DFT results

compound; symmetry; method; result
PtZr3SSe7; P3m1; r²SCAN+D3(BJ); "unit cell volume 289.2 Å³; number of atoms in the cell 12; volume per atom 24.10 Å³"
Ti4WCo; Cmmm; EAM (force field); "unit cell volume (Z = 2) 197.3 Å³; volume per atom 16.44 Å³"
Co2NiSi6; P-3m1; DFT-PBEsol; "unit cell volume 113.2 Å³; number of atoms in the cell 9"
Li13Zn11N12; P1; DFT (r2SCAN); "unit cell volume 342.7 Å³; number of formula units Z 1"